Simulation summary

Within DFT-r2SCAN, Y8GeSe4S3 in R-3m, no. 166 is found to have a D(EF) of 0.40 per eV per atom.
Within DFT-HSE06, Fe substituting for Ga (Fe_Ga) in SrGaAlS4 in P4/nbm, no. 125 is found to have an ε(0/+1) − Ev of 0.02 eV, an Ec − ε(0/+1) of 3.72 eV, an ε(-1/0) − Ev of 2.02 eV and an Ec − ε(-1/0) of 1.72 eV.
CsNdO2 in P63/mmc, no. 194 was studied in DFT-r2SCAN, where its NN Nd–O separation equals 2.43 angstrom and its NN Cs–O separation equals 3.11 angstrom.
Within DFT-r2SCAN, SrCuZnGe2 in I-4m2, no. 119 is found to have an imaginary part of the interband dielectric function at 3 eV of 17 and an imaginary part of the interband dielectric function at 5 eV of 8.4.
hexagonal NiSb(10-10) on top of orthorhombic NiSi(011) was studied in r2SCAN+rVV10, where its work of separation equals 2.36 J m-2, its shortest distance across the interface equals 2.29 angstrom and its CPD equals -0.0424 eV.
ordered Cu5Sn0.5Ge0.5 in C2/m, no. 12 was studied in PET-MAD-S 1.6 (machine-learned potential), where its formation energy per atom equals 0.05 eV/atom.
Within r2SCAN+U, the (101) surface plane of Mg4MnO5 in C2/m, no. 12 (top layer Mg4MnO5, then Mg4MnO5, from the bulk band edges) is found to have a surface IP of 3.72 eV.
Within DD-RSH-CAM, a Te-on-Zn antisite defect (Te_Zn) in defect chalcopyrite ZnGa2Te4 is found to have an ε(+1/+2) − Ev of 0.17 eV, an Ec − ε(+1/+2) of 1.80 eV, an ε(0/+1) − Ev of 0.57 eV, an Ec − ε(0/+1) of 1.40 eV, an ε(-1/0) − Ev of 1.37 eV and an Ec − ε(-1/0) of 0.60 eV.
YCuSnSe3 in P21/m, no. 11 (T = 300 K) was studied in DFT-r2SCAN, where its frequency ω at which the normalized cumulative κL of 100 nm grains reaches 50% equals 38 1/cm and its frequency ω at which the normalized cumulative κL of 100 nm grains reaches 90% equals 124 1/cm.
Within DFT-r2SCAN, LaCuW2O8 in P-1, no. 2 is found to have a La RMS displacement per axis at 298 K of 0.078 angstrom, a Cu RMS displacement per axis at 298 K of 0.121 angstrom, a W RMS displacement per axis at 298 K of 0.071 angstrom and an O RMS displacement per axis at 298 K of 0.097 angstrom.
Within r2SCAN with spin–orbit coupling, Ca2PtO4 in Pbam, no. 55 (remark: The undoped crystal's own electrons and holes change the coefficient by 10 μV/K or more up to 10¹⁸ per cm³ at 900 K, and the second set's often at heavier doping and lower temperature too. Those values hang on the gap, and on giving electrons and holes the same relaxation time. r2SCAN usually makes a gap too narrow. HSE06 gives these bands a gap of 2.85 eV) is found to have a thermoelectric power of the undoped crystal at 900 K with density-of-states scattering of -257 μV K⁻¹.
Electron carriers in RbScCr2O8 in C2/m, no. 12 was studied in r2SCAN with spin–orbit coupling, where its 900 K Seebeck coefficient when doped to 1e+18 carriers per cubic centimeter equals -762 μV K⁻¹, its 900 K Seebeck coefficient when doped to 1e+19 carriers per cubic centimeter equals -564 μV K⁻¹, its 900 K Seebeck coefficient when doped to 1e+20 carriers per cubic centimeter equals -368 μV K⁻¹ and its 900 K Seebeck coefficient when doped to 1e+21 carriers per cubic centimeter equals -184 μV K⁻¹.
Within AM05, WC-type ZrTe is found to have a calculated energy gap of 0.00 eV.
Within DFT-r2SCAN, TiCoNiGa in F-43m, no. 216 is found to have a volume per atom of 12.5 A^3/atom.
Within DFT-r2SCAN, AcCdIO6 in P312, no. 149 is found to have a zz component of the Cd electric-field-gradient tensor in its principal axis system of 8.14 ×10²¹ V/m², a quadrupole asymmetry parameter for cadmium of 0.00, a zz component of the Ac electric-field-gradient tensor in its principal axis system of -15.1 ×10²¹ V/m², a quadrupole asymmetry parameter for actinium of 0.00, a zz component of the I electric-field-gradient tensor in its principal axis system of 0.55 ×10²¹ V/m² and a quadrupole asymmetry parameter for iodine of 0.00.
Sr2Au6GaSn in Pmmn, no. 59 was studied in DFT-r2SCAN, where its D(EF) equals 0.34 per eV per atom.
Within DFT-r2SCAN, Dy2S3 in Pnma (remark: 4f levels left out) is found to have a ∂Eg/∂p of -39.9 meV/GPa, a calculated hydrostatic deformation potential of the gap (dE_g/dlnV) of 3.40 eV, a calculated logarithmic volume derivative of the minimum direct bandgap of 3.40 eV and a bulk modulus under hydrostatic loading of 85.4 GPa.
Within r2SCAN with spin–orbit coupling, p-type transport in H-LaBO3 is found to have a maximum power factor per unit relaxation time (PF/τ) at 300 K of 7.0 ×10¹⁰ W/(m K² s), a maximum power factor per unit relaxation time (PF/τ) at 600 K of 18 ×10¹⁰ W/(m K² s) and a maximum power factor per unit relaxation time (PF/τ) at 900 K of 28 ×10¹⁰ W/(m K² s).
LaFe2Al10 in Cmcm, no. 63 was studied in DFT-r2SCAN, where its energy above the convex hull equals 8 meV atom⁻¹, its cohesive energy per atom equals 4.07 eV/atom and its density equals 4.17 g cm⁻³.
V3W2Ru in P4/mmm, no. 123 was studied in DFT-r2SCAN, where its n(V 3d) per atom summed over filled states equals 3.9, its mean energy of the filled vanadium 3d states measured from the Fermi level equals -2.17 eV, its n(W 5d) per atom summed over filled states equals 5.0, its mean energy of the filled tungsten 5d states measured from the Fermi level equals -2.53 eV, its n(Ru 4d) per atom summed over filled states equals 7.3 and its mean energy of the filled ruthenium 4d states measured from the Fermi level equals -3.36 eV.
Al4SnSe7 in Pmn21, no. 31 was studied in r2SCAN+rVV10, where its energy above the convex hull equals 19 meV atom⁻¹, its cohesive energy per atom equals 4.01 eV/atom, its density equals 4.05 g cm⁻³ and its ΔEf with SOC equals -0.894 eV/atom.
Within DFT-r2SCAN, V5Mn in C2/m, no. 12 is found to have a n(V 3d) per atom summed over filled states of 4.0, a mean energy of the filled vanadium 3d states measured from the Fermi level of -1.49 eV, a n(Mn 3d) per atom summed over filled states of 5.9 and a mean energy of the filled manganese 3d states measured from the Fermi level of -1.85 eV.
ilmenite-type MgSiO3 was studied in DFT-r2SCAN, where its average Mg Bader charge equals 1.76 e, its average Si Bader charge equals 3.32 e and its average O Bader charge equals -1.69 e.
Within r2SCAN shifted to the HSE06 gap, α-GaO(OH) in Pnma, no. 62 is found to have a static index of refraction (electronic only) of 1.80, an ε_inf of 3.25, a refractive index at 589 nm of 1.82, a Δn(λ → ∞) of 0.008, a birefringence Δn at 589 nm of 0.007 and a Vd of 59. When it is measured, the refractive index is 1.827 (at 589 nm).